crystal & symmetry & functional & volume of the conventional unit cell (Z = 4) [Å³] \\
\hline
B1-MoN & Fm-3m & CHGNet 0.3.0 (machine-learned potential) & 82.72 \\